DFT results

When cubic CsSnBr3 (Pm-3m) (temperature: 300) is calculated with PET-OMAD, anharmonic (SCPH), at 300 K (on a structure that the potential relaxed and DFT didn't), the equilibrium volume at 300 K (SCPH, MLIP) is 39.20 Å3/atom.